When BaSrAg2 (Fm-3m) is calculated with r2SCAN meta-GGA, the E above hull is 54 meV/atom, the cohesive energy E_c is 2.62 eV/atom, the electronic DOS g(E_F) is 0.79 per eV per atom, the γ_band is 7.40 mJ/(mol K²) and the mass per unit volume is 5.73 g/cm^3.
We ran r2SCAN meta-GGA on Ba2MgPd4Sn3 (#115) and found that its E above hull is 41 meV/atom, its cohesive energy E_c is 3.93 eV/atom, its electronic DOS g(E_F) is 0.60 per eV per atom, its γ_band is 14.1 mJ/(mol K²), its mass per unit volume is 7.39 g/cm^3 and its formation enthalpy with spin-orbit coupling is -0.725 eV/atom.
We ran r2SCAN meta-GGA on CrGe3Ti4 (#140) and found that its E above hull is 21 meV/atom, its cohesive energy E_c is 4.86 eV/atom, its electronic DOS g(E_F) is 0.56 per eV per atom, its γ_band is 10.56 mJ/(mol K²) and its mass per unit volume is 6.23 g/cm^3.
When CPV2 MAX phase is calculated with r2SCAN meta-GGA, the E above hull is 0.0 meV/atom, the cohesive energy E_c is 5.87 eV/atom, the electronic DOS g(E_F) is 0.41 per eV per atom, the γ_band is 3.92 mJ/(mol K²) and the mass per unit volume is 5.46 g/cm^3. In experiments on CPV2 (P63/mmc), the density is 5.38 g/cm³.
When RuV2 (#139) is calculated with r2SCAN meta-GGA, the E above hull is 0.0 meV/atom, the cohesive energy E_c is 5.59 eV/atom, the electronic DOS g(E_F) is 0.67 per eV per atom, the γ_band is 4.77 mJ/(mol K²) and the mass per unit volume is 8.52 g/cm^3.
We ran r2SCAN meta-GGA on IrPtZn5 (#123) and found that its E above hull is 100 meV/atom, its cohesive energy E_c is 3.17 eV/atom, its electronic DOS g(E_F) is 0.28 per eV per atom, its γ_band is 4.55 mJ/(mol K²), its mass per unit volume is 11.17 g/cm^3 and its formation enthalpy with spin-orbit coupling is -0.264 eV/atom.
We ran r2SCAN meta-GGA on Mg3Pt2Zn4 (#164) and found that its E above hull is 103 meV/atom, its cohesive energy E_c is 2.93 eV/atom, its electronic DOS g(E_F) is 0.24 per eV per atom, its γ_band is 5.13 mJ/(mol K²), its mass per unit volume is 8.81 g/cm^3 and its formation enthalpy with spin-orbit coupling is -0.435 eV/atom.
We ran r2SCAN meta-GGA on B2Ir6Sn5 (#189) and found that its E above hull is 0.0 meV/atom, its cohesive energy E_c is 5.80 eV/atom, its electronic DOS g(E_F) is 0.19 per eV per atom, its γ_band is 5.9 mJ/(mol K²), its mass per unit volume is 13.69 g/cm^3 and its formation enthalpy with spin-orbit coupling is -0.276 eV/atom.
When Pd6Sb3Sr2 (#189) is calculated with r2SCAN meta-GGA, the E above hull is 58 meV/atom, the cohesive energy E_c is 3.96 eV/atom, the electronic DOS g(E_F) is 0.23 per eV per atom, the γ_band is 5.8 mJ/(mol K²), the mass per unit volume is 8.07 g/cm^3 and the formation enthalpy with spin-orbit coupling is -0.693 eV/atom.
We ran r2SCAN meta-GGA on CaPt2InSi (P4/nmm) and found that its E above hull is 0.0 meV/atom, its cohesive energy E_c is 5.06 eV/atom, its electronic DOS g(E_F) is 0.50 per eV per atom, its γ_band is 5.90 mJ/(mol K²), its mass per unit volume is 9.77 g/cm^3 and its formation enthalpy with spin-orbit coupling is -0.934 eV/atom.
When AuCMn2 (#166) is calculated with r2SCAN meta-GGA, the E above hull is 153 meV/atom, the cohesive energy E_c is 4.48 eV/atom, the electronic DOS g(E_F) is 0.32 per eV per atom, the γ_band is 3.04 mJ/(mol K²), the mass per unit volume is 10.79 g/cm^3 and the formation enthalpy with spin-orbit coupling is -0.113 eV/atom.
We ran r2SCAN meta-GGA on MgRh2Sc2 (#127) and found that its E above hull is 95 meV/atom, its cohesive energy E_c is 4.89 eV/atom, its electronic DOS g(E_F) is 0.35 per eV per atom, its γ_band is 4.15 mJ/(mol K²) and its mass per unit volume is 5.89 g/cm^3.
When AuCeSb2 (#129) is calculated with r²SCAN+rVV10, the E above hull is 8 meV/atom, the cohesive energy E_c is 4.25 eV/atom, the electronic DOS g(E_F) is 0.47 per eV per atom, the γ_band is 4.48 mJ/(mol K²), the mass per unit volume is 9.61 g/cm^3 and the formation enthalpy with spin-orbit coupling is -0.807 eV/atom. When AuCeSb2 (P4/nmm) is measured, the Sommerfeld coefficient is 100 mJ/(mol K²) (approximate, electronic C/T extrapolated to 0 K in the antiferromagnetic state, zero field).
We ran r2SCAN meta-GGA on Ga2MgNi3 (#191) and found that its E above hull is 47 meV/atom, its cohesive energy E_c is 3.88 eV/atom, its electronic DOS g(E_F) is 0.30 per eV per atom, its γ_band is 4.26 mJ/(mol K²) and its mass per unit volume is 6.57 g/cm^3.
When Mg6PtBi2 (P-62m) is calculated with r2SCAN meta-GGA, the E above hull is 21 meV/atom, the cohesive energy E_c is 2.71 eV/atom, the electronic DOS g(E_F) is 0.45 per eV per atom, the γ_band is 9.54 mJ/(mol K²), the mass per unit volume is 6.10 g/cm^3 and the formation enthalpy with spin-orbit coupling is -0.422 eV/atom.
When Al5Mg (#187) is calculated with r2SCAN meta-GGA, the E above hull is 66 meV/atom, the cohesive energy E_c is 3.22 eV/atom, the electronic DOS g(E_F) is 0.34 per eV per atom, the γ_band is 4.86 mJ/(mol K²) and the mass per unit volume is 2.61 g/cm^3.